We ran r2SCAN0 on galena (PbS) in Fm-3m and found that its Debye temperature is 237 K. Measurements on PbS (Fm-3m) find a Debye temperature of 227 K (200 K, calorimetric).